Calculated properties

r2SCAN gives orthorhombic TiRh2Sn2 [Pmmn, orthorhombic] a net spin moment (with spin-orbit coupling) of 0.34 μB per formula unit. r2SCAN predicts that hexagonal BaAuIn [P-6m2, hexagonal] has a states at the Fermi level of 0.61 per eV per atom.